Calculated properties

According to HSE06, MnHf14ZrO32 [P1] has a computed bandgap energy of 3.2 eV.
At the HSE06 level, monoclinic Ga2BeCuSi3BN8 [Pc, monoclinic] shows a computed bandgap energy of 3.8 eV.
According to HSE06, Rb3TbHo2Se6 [C2/m] (remark: 4f levels left out) has a computed bandgap energy of 2.7 eV.
According to HSE06, monoclinic cesium iridium fluoride Cs3IrF6 [C2/m, monoclinic] has a computed bandgap energy of 4.7 eV.
According to PBEsol+DMFT, cubic MnAl intermetallic [Pm-3m, cubic] (+2% biaxial strain in the (111) plane) has a computed bandgap energy of 0.0 eV.
At the HSE06 level, Na2TiVO5 [Cmc21] shows a computed bandgap energy of 3.2 eV.
According to HSE06, tetragonal Sr4SbAsO [I4mm, tetragonal] has a computed bandgap energy of 1.7 eV.
At the r²SCAN50 level, monoclinic Mg3GeC2N6 [C2/m, monoclinic] shows a computed bandgap energy of 6.3 eV.
According to HSE06, monoclinic Am2O2I [C2/m, monoclinic] has a computed bandgap energy of 0.4 eV.
At the HSE06 level, K2BaNpF8 [I-4m2] shows a computed bandgap energy of 4.2 eV.
According to HSE06, rhombohedral terbium bismuth selenide TbBiSe3 [R3m, rhombohedral] (remark: 4f levels left out) has a computed bandgap energy of 1.6 eV.
At the r2SCAN level, monoclinic Na2B2Se7 [C2/c, monoclinic] shows a computed bandgap energy of 1.8 eV.